Computed values

According to DFT-LDA, Pt₂FeNi₂Si₂ (platinum iron nickel silicide) (C2/m) (spiral order, spins rotating in 120° steps) (remark: doubtful) has a relative energy ΔE (FM start = 0) of 19.90 meV per Fe atom.